CrLiNi2O4 (I4/mmm) by harmonic phonons (r2SCAN+U, with PBEsol+U's Born charges) → lowest optical phonon frequency at Γ from r2SCAN+U (negative if imaginary) 213 cm^-1, r2SCAN+U wavenumber of the highest optical mode at Γ excluding the non-analytical term 514 cm^-1, min ω_ph(q) over cell-doubling q (r2SCAN+U, < 0 if imaginary) 136 cm^-1, wavenumber of the largest imaginary mode at the r²SCAN+U level (written as negative, 0 if absent) 0 cm^-1, maximum phonon frequency ω_max calculated with r²SCAN+U 656 cm^-1, r²SCAN+U mean phonon frequency ⟨ω⟩ 364 cm^-1
FeLi2Ni5O8 (Cmmm) by r2SCAN+U, harmonic → lowest optical phonon frequency at Γ from r2SCAN+U (negative if imaginary) 176 cm^-1, r2SCAN+U wavenumber of the highest optical mode at Γ excluding the non-analytical term 568 cm^-1, min ω_ph(q) over cell-doubling q (r2SCAN+U, < 0 if imaginary) 105 cm^-1, wavenumber of the largest imaginary mode at the r²SCAN+U level (written as negative, 0 if absent) 0 cm^-1, maximum phonon frequency ω_max calculated with r²SCAN+U 577 cm^-1, r²SCAN+U mean phonon frequency ⟨ω⟩ 334 cm^-1